Computed values

compound & symmetry & system & theory & remark & VBM depth below vacuum [eV] \\
\hline
DyAsTe(001) & Pnma, no. 62 & Dy-terminated, with Te beneath, from the bulk band edges & DFT-r2SCAN & 4f levels left out & 4.44 \\
TlTbSe2 & R-3m & (0001) surface, ending in half a plane of Tl over Se, from the bulk band edges & r2SCAN+rVV10 & 4f levels left out & 3.73 \\
MnSiO3(010) & C2/c, no. 15 & MnO2-terminated, with Mn beneath, from the bulk band edges & DFT-HSE06 & - & 6.55 \\
K2TeSe3(100) & P21/c, no. 14 & - & r2SCAN+rVV10 & - & 5.36 \\